DFT results

| Formula | Symmetry | Functional | Result |
|---|---|---|---|
| GeSi3 | Pmmn | PBEsol | volume of the conventional unit cell 166.1 Å³; number of formula units Z 2 |
| barium magnesium selenide (BaMgSe2) | Cm | SevenNet-l3i5 (machine-learned potential) | unit cell volume 225.6 Å³; number of atoms in the cell 8 |
| Pb2SeTe | R-3m | LDA | conventional cell volume (hexagonal axes) 364.5 Å³; number of atoms in the cell 12; volume per atom 30.37 Å³ |
| La3AlS6 | R3 | r2SCAN | cell volume V (hexagonal axes) 765.9 Å³; number of formula units Z 3 |
| CdSiN2 | R3m | PBE | volume of the unit cell (hexagonal axes) 150.6 Å³; number of atoms in the cell 12; volume per atom 12.55 Å³ |
| MgNaSbO4 | P-1 | r2SCAN | conventional cell volume 183.0 Å³; number of atoms in the cell 14; volume per atom 13.07 Å³ |
| Pd-Pt-Sn compound Pd6Pt5Sn | Cmmm | r2SCAN | cell volume 368.9 Å³; number of formula units Z 2 |
| Sc3AlInN5 | Cm | PBEsol | unit-cell volume 218.8 Å³; number of atoms in the cell 20; volume per atom 10.94 Å³ |
| In31AsO48 | R3 | r²SCANh | conventional cell volume (hexagonal axes) 3034 Å³; number of atoms in the cell 240; volume per atom 12.64 Å³ |
| Li-Ti-Pt-Al compound LiTiPtAl | F-43m | PET-OMat-S (machine-learned potential) | unit-cell volume (Z = 4) 231.5 Å³ |
| manganese iron silicide (MnFe2Si) | Fm-3m | r2SCAN | conventional cell volume 171.1 Å³; number of atoms in the cell 16; volume per atom 10.69 Å³ |
| MnNb2O6 | P42/mnm | PBEsol | unit-cell volume (Z = 2) 206.6 Å³ |
| cesium actinium selenide (Cs2AcSe2) | R-3m | r2SCAN | conventional cell volume (hexagonal axes, 15 atoms) 750.0 Å³; volume per atom 50.00 Å³ |
| Mo-Co-Pt compound Mo4Co3Pt3 | P3m1 | r2SCAN | cell volume (Z = 1) 143.6 Å³; volume per atom 14.36 Å³ |
| Ni2AgCuBa2F12 | C2 | PET-OMat-S+D3(BJ) (machine-learned potential) | volume of the conventional unit cell (Z = 2) 582.8 Å³; volume per atom 16.19 Å³ |
| Li5BO4 | I41md | r²SCAN+rVV10 | unit cell volume (Z = 4) 334.8 Å³; volume per atom 8.370 Å³ |
| yttrium bismuth telluride (Y5BiTe4) | I4/mmm | r²SCAN+rVV10 | unit-cell volume (Z = 2) 587.4 Å³ |
| FePd8 | I4/mmm | PBEsol | cell volume V 257.0 Å³; number of formula units Z 2 |
| rubidium zinc antimonide (RbZnSb) | F-43m | PET-OMat-S (machine-learned potential) | unit cell volume 387.2 Å³; number of atoms in the cell 12 |
| SbTeBr | P3m1 | rVV10 | cell volume (3 atoms) 101.7 Å³ |
| Ca-Cd-Sn compound CaCdSn | P-62m | LDA | conventional cell volume (Z = 3) 221.2 Å³; volume per atom 24.58 Å³ |
| Li-Mn-Al compound LiMn2Al8 | Cm | r2SCAN | cell volume V (Z = 2) 326.3 Å³ |
| sodium lithium strontium sulfide (NaLi3Sr2S4) | P3m1 | r²SCAN+rVV10 | unit cell volume (10 atoms) 213.9 Å³ |
| NbTaLiNaO6 | R3 | PBEsol | cell volume (hexagonal axes) 339.8 Å³; number of formula units Z 3 |
| Zr-Pd-Pt compound Zr2Pd5Pt5 | C2/m | r2SCAN | cell volume V (Z = 2) 380.4 Å³ |
| iron ruthenium antimonide (FeRuSb6) | C2/m | r²SCAN+rVV10 | volume of the unit cell (32 atoms) 797.4 Å³ |
| RuO2 | Pa-3 | PET-OMAD-S (machine-learned potential) | unit cell volume (Z = 4) 111.9 Å³ |
| Co5La3GeO14 | P1 | PBE+U | unit cell volume 305.4 Å³; number of formula units Z 1; volume per atom 13.28 Å³ |
| Ag3Sn | Imm2 | PBEsol | conventional cell volume 146.5 Å³; number of formula units Z 2 |
| lanthanum silver copper oxide (La8Ag7CuO16) | P-1 | r²SCANh | unit cell volume 613.8 Å³; number of formula units Z 1 |
| HfW2CN2 | I4/mmm | MACE-MPA-0 (machine-learned potential) | unit cell volume (Z = 2) 129.6 Å³ |
| Ta-Ni compound TaNi3 | P21/m | PBEsol | volume of the unit cell (Z = 4) 190.4 Å³ |